Calculations on NaNiAsO4 (R-3) with r²SCAN+U shifted to the HSE06 gap yield a refractive index at 589 nm (across c) of 1.74 and a refractive index at 589 nm (along c) of 1.72.

With r²SCAN shifted to the HSE06 gap, we obtain for As1 Ba2 O1 P1 Zn2 (Cm) a refractive index at 589 nm (nearly perpendicular to the bc plane) of 2.98, a refractive index at 589 nm (at 3° from c) of 3.35 and a refractive index at 589 nm (along b) of 3.38.

With r²SCAN+rVV10 shifted to the HSE06 gap, we obtain for Br6 In3 Na2 Rb1 (C2/m) a refractive index at 589 nm (at 39° from a) of 2.08, a refractive index at 589 nm (along b) of 2.09 and a refractive index at 589 nm (at 27° from c) of 2.12.

With r²SCAN+U shifted to the HSE06 gap, we obtain for Ba1 Ce1 Cl6 Li1 (P-31c) a refractive index at 589 nm (across c) of 1.62 and a refractive index at 589 nm (along c) of 1.61.

Calculations on Cl1 I1 Pd1 Se1 (P-1) with r²SCAN+rVV10 shifted to the HSE06 gap yield a refractive index at 589 nm (at 34° from b) of 3.96, a refractive index at 589 nm (at 41° from a) of 4.04 and a refractive index at 589 nm (at 24° from c) of 5.14.

Calculations on Cl6 Hg2 Mg1 (P-1) with r²SCAN+rVV10 shifted to the HSE06 gap yield a refractive index at 589 nm (at 29° from b) of 1.88, a refractive index at 589 nm (at 41° from c) of 1.90 and a refractive index at 589 nm (at 48° from a) of 2.08.

Calculations on Na6 O1 Te2 (P-3m1) with r²SCAN shifted to the HSE06 gap yield a refractive index at 589 nm (across c) of 2.27 and a refractive index at 589 nm (along c) of 2.29.

With r²SCAN shifted to the HSE06 gap, we obtain for Cd1 F4 K1 Rb1 (I4mm) a refractive index at 589 nm (across c) of 1.45 and a refractive index at 589 nm (along c) of 1.46.

With r²SCAN+rVV10 shifted to the HSE06 gap, we obtain for Ba4 Pb1 S5 (I4) a refractive index at 589 nm (across c) of 2.40 and a refractive index at 589 nm (along c) of 2.43.

Calculations on Ca2 N4 Ta1 Y1 (P2/m) with r²SCAN shifted to the HSE06 gap yield a refractive index at 589 nm (at 44° from c) of 3.27, a refractive index at 589 nm (at 25° from a) of 3.65 and a refractive index at 589 nm (along b) of 3.68.

With r²SCAN shifted to the HSE06 gap, we obtain for Ba3PaF10 (Cmcm) a refractive index at 589 nm (along a) of 1.55, a refractive index at 589 nm (along b) of 1.53 and a refractive index at 589 nm (along c) of 1.55.

Calculations on Ca2AlF8 (C2/m) with r²SCAN shifted to the HSE06 gap yield a refractive index at 589 nm (at 10° from a) of 2.18, a refractive index at 589 nm (along b) of 1.52 and a refractive index at 589 nm (nearly perpendicular to the ab plane) of 3.50.

Calculations on Br5 Co1 Cs3 (I4/mcm) with r²SCAN+U+rVV10 shifted to the HSE06 gap yield a refractive index at 589 nm (across c) of 1.74 and a refractive index at 589 nm (along c) of 1.75.

Calculations on Ca1 S2 Sn1 (P21/m) with r²SCAN+rVV10 shifted to the HSE06 gap yield a refractive index at 589 nm (nearly perpendicular to the ab plane) of 3.19, a refractive index at 589 nm (at 4° from a) of 3.57 and a refractive index at 589 nm (along b) of 4.12.

Calculations on C15H10BrFO2S (P-1) with r²SCAN+rVV10 shifted to the HSE06 gap yield a refractive index at 589 nm (at 25° from b) of 1.63, a refractive index at 589 nm (at 42° from a) of 1.96 and a refractive index at 589 nm (at 26° from c) of 2.29.

Calculations on AgRuCl6 (R-3) with r²SCAN shifted to the HSE06 gap yield a refractive index at 589 nm (across c) of 2.08 and a refractive index at 589 nm (along c) of 2.06.

Calculations on Cl6 Fr1 W1 (C2/c) with r²SCAN+U+rVV10 shifted to the HSE06 gap yield a refractive index at 589 nm (at 4° from c) of 2.28, a refractive index at 589 nm (along b) of 2.31 and a refractive index at 589 nm (nearly perpendicular to the bc plane) of 2.33.

Calculations on Bi1 Mg2 O6 V1 (Pnma) with r²SCAN shifted to the HSE06 gap + spin-orbit coupling yield a refractive index at 589 nm (along a) of 2.03, a refractive index at 589 nm (along b) of 2.12 and a refractive index at 589 nm (along c) of 2.10.

With r²SCAN+rVV10 shifted to the HSE06 gap, we obtain for RbGeAs (R3m) a refractive index at 589 nm (across c) of 4.01 and a refractive index at 589 nm (along c) of 2.77.

With r²SCAN+rVV10 shifted to the HSE06 gap, we obtain for Er1 I6 In1 Tl2 (R3) a refractive index at 589 nm (across c) of 2.39 and a refractive index at 589 nm (along c) of 2.30.

Calculations on C16H12CdN6O4 (C2/c) with r²SCAN+rVV10 shifted to the HSE06 gap yield a refractive index at 589 nm (along b) of 1.74, a refractive index at 589 nm (at 34° from a) of 1.86 and a refractive index at 589 nm (at 47° from c) of 2.15.

Calculations on C10H12CoN2O8S2 (C2/c) with r²SCAN+rVV10 shifted to the HSE06 gap yield a refractive index at 589 nm (along b) of 1.62, a refractive index at 589 nm (along a) of 1.63 and a refractive index at 589 nm (perpendicular to the ab plane) of 1.74.

Calculations on As1 Cl1 Si1 (R3m) with r²SCAN+rVV10 shifted to the HSE06 gap yield a refractive index at 589 nm (across c) of 2.75 and a refractive index at 589 nm (along c) of 2.29.

With r²SCAN+U+rVV10 shifted to the HSE06 gap, we obtain for Cl6 Rb1 V1 Zn1 (C2) a refractive index at 589 nm (at 23° from c) of 1.74, a refractive index at 589 nm (at 24° from a) of 1.78 and a refractive index at 589 nm (at 6° from b) of 1.78.

With r²SCAN+rVV10 shifted to the HSE06 gap, we obtain for Au1 Br1 Cs4 F2 (I4/mmm) a refractive index at 589 nm (across c) of 1.82 and a refractive index at 589 nm (along c) of 1.84.

Calculations on Na2CuHgCl6 (P1) with r²SCAN+rVV10 shifted to the HSE06 gap yield a refractive index at 589 nm (at 56° from b) of 1.83, a refractive index at 589 nm (at 42° from a) of 1.94 and a refractive index at 589 nm (at 27° from c) of 1.97.

With r²SCAN+rVV10 shifted to the HSE06 gap, we obtain for Ag1 Ge1 La3 Te7 (P63) a refractive index at 589 nm (across c) of 3.80 and a refractive index at 589 nm (along c) of 3.75.

With r²SCAN+rVV10 shifted to the HSE06 gap, we obtain for K2 Pd1 Po2 (Immm) a refractive index at 589 nm (along a) of 3.32, a refractive index at 589 nm (along b) of 2.85 and a refractive index at 589 nm (along c) of 2.29.

Calculations on Cd1 O2 Se2 Sr2 Zn1 (P3m1) with r²SCAN shifted to the HSE06 gap yield a refractive index at 589 nm (across c) of 2.35 and a refractive index at 589 nm (along c) of 2.19.

With r²SCAN+rVV10 shifted to the HSE06 gap, we obtain for RbHg3Br7 (C2/m) a refractive index at 589 nm (at 43° from a) of 1.92, a refractive index at 589 nm (along b) of 2.11 and a refractive index at 589 nm (at 38° from c) of 2.41.

With r²SCAN shifted to the HSE06 gap, we obtain for Cu4P3Se4 (P-1) a refractive index at 589 nm (at 51° from b) of 3.50, a refractive index at 589 nm (at 31° from c) of 3.55 and a refractive index at 589 nm (at 48° from a) of 3.96.

Calculations on LiYbF4 (I41/a) with r²SCAN shifted to the HSE06 gap yield a refractive index at 589 nm (across c) of 1.44 and a refractive index at 589 nm (along c) of 1.45.